Calculated properties

compound	space group	theory	CIELAB lightness L*	CIELAB a* (+ red, − green)	yellowness (b*)	C* value in CIELAB color space
BaAuZnSn2	I-4m2	r²SCAN	80	-4	0.00	4
YNiGa4	Cmcm	r²SCAN	82	1	0.00	1
CaAg4ZnIn2	R-3m	r²SCAN	85	3	-3	5
Ti4C2SbS	P-6m2	r²SCAN	77	2	14	14
PdAgAu	I4mm	r²SCAN	81	0.00	6	6
La8CuSn2	C2/m	r²SCAN	80	-1	3	3
Mg3PdCu2In3	P-62m	r²SCAN	88	-1	-2	3
PtB	I4/mmm	r²SCAN	70	3	-5	6
BaNi2P2	Fddd	r²SCAN	70	6	18	19
YMgRhIn3	Pmma	r²SCAN	82	-2	4	5
YSc2Au6	C2/m	r²SCAN	76	0.00	2	2
Er3Cu4Si4	Immm	r²SCAN	74	3	0.00	3
La2Pt4AuSi3	P-4m2	r²SCAN	73	4	-2	5
La3BiTe2	Immm	r²SCAN+rVV10	58	2	-5	5
La3Y2TaN6	C2/m	r²SCAN	52	-9	-7	11
Au3GaSb	P21/m	r²SCAN	83	0.00	3	3